First-principles data

We ran r2SCAN on KFeO3 in Pm-3m and found that its volume of the conventional unit cell (5 atoms) is 54.90 Å³.

We ran r2SCAN on β-NaN3 and found that its unit-cell volume (hexagonal axes) is 172.1 Å³ and its number of formula units Z is 3.